First-principles data

r²SCAN+rVV10 run on tetragonal Sc3BC3 in P4/mmm finished: unit-cell volume (Z = 1) = 85.75 Å³, volume per atom = 12.25 Å³
DFT-PBEsol run on SnSiO4 in C2 finished: unit-cell volume = 434.3 Å³, number of atoms in the cell = 24, volume per atom = 18.09 Å³
DFT-HSE06 run on Pb3Zn2SeSTe3 in Cm finished: unit-cell volume (20 atoms) = 651.6 Å³
PET-OMat-S (machine-learned potential) run on Rh2CuAl in P4/mmm finished: unit-cell volume = 52.99 Å³, number of atoms in the cell = 4